DFT results

tetragonal spinel Cr2CuO4, start: HSE06 | spin-polarised G₀W₀@HSE06 (with r2SCAN+U's spin-orbit coupling added) | G0W0(HSE06) quasiparticle gap including SOC: 2.69 eV | CBM spin splitting (G0W0+SOC, HSE06 starting point): 1.60 eV | offset of the lowest unoccupied d level above the conduction band edge from HSE06-based G₀W₀ including spin-orbit coupling: 0.00 eV